{"compound": "orthorhombic SnMnCaO4", "space_group": "#62", "method": "r2SCAN+U", "unit cell volume [Å³]": 353.1, "number of atoms in the cell": 28, "volume per atom [Å³]": 12.61}
{"compound": "rhombohedral Sn2Ni4MgSr", "space_group": "#166", "method": "DFT-PBEsol", "unit cell volume (hexagonal axes) [Å³]": 415.7, "number of atoms in the cell": 24}
{"compound": "orthorhombic CoPTe", "space_group": "#31", "method": "DFT-r2SCAN", "unit cell volume [Å³]": 102.3, "number of atoms in the cell": 6}
{"compound": "monoclinic ThCdK2Te2S2", "space_group": "#10", "method": "DFT-r2SCAN", "unit cell volume [Å³]": 258.4, "number of formula units Z": 1}